TiNi2In (Fm-3m); vdW-DF-C09; conventional cell volume: 221.8 Å³; number of formula units Z: 4; volume per atom: 13.87 Å³
Ti4CN2 (I4/mmm); PBEsol; conventional cell volume: 150.7 Å³; number of atoms in the cell: 14
MnRhGe (Ima2); r²SCAN; conventional cell volume: 528.8 Å³; number of formula units Z: 12
Cd2Si2PSb2As (C2); r²SCAN; conventional cell volume: 420.1 Å³; number of formula units Z: 2
Li4Nb4S7O (Cm); PBEsol; conventional cell volume (Z = 2): 471.1 Å³
YBiSe2F2 (Pm); HSE06+D3(BJ); conventional cell volume (Z = 1): 117.1 Å³
Li3PO2S2 (Pbca); r²SCAN+rVV10; conventional cell volume (64 atoms): 874.2 Å³; volume per atom: 13.66 Å³
Na3AlF6 (P21/c); revPBE+D3; conventional cell volume (Z = 2): 242.6 Å³